Calculated properties

sodium indium oxide (Na5InO4) (Pmmn)
functional: r²SCAN
ratio of bulk modulus to shear modulus: 2.30
longitudinal elastic wave velocity (v_l): 5.23 km s⁻¹
speed of sound (transverse waves): 2.75 km s⁻¹
average acoustic velocity: 3.07 km s⁻¹
Debye temperature (Θ_D): 369 K
κ_L,min: 0.97 W/(m K)

sodium mercury oxide (NaHg2O2) (P-1)
functional: r²SCAN
incompressibility: 35 GPa

CdZnGe2P4 (I-4)
functional: r²SCAN
DOS effective mass m_d* of the conduction band: 0.43 m0
N_C (300 K): 7.2e+18 cm⁻³
ΔE to next CB: 0.30 eV
hole effective mass: 0.46 m0
density-of-states mass m_d* for holes: 0.75 m0
hole effective density of states (Nv) at room temperature: 1.6e+19 cm⁻³

cesium thallium fluoride (Cs2TlF4) (I4/mmm)
functional: r²SCAN
volume: 23.4 Å³ per atom

Sc20O19 (I4/m)
functional: r²SCAN
average net Bader charge per Sc atom: 1.51 e
average net Bader charge per O atom: -1.59 e

cesium tantalum molybdenum oxide (CsTaMoO6) (Imma)
functional: r²SCAN
volume: 15.6 Å³ per atom

Cu(BF4)F (C2/c)
functional: r2SCAN+U
enthalpy of formation: -2.57 eV atom⁻¹

C10H15N3O5 (P21)
functional: r2SCAN+rVV10
splitting of the top two valence bands: 0.00 eV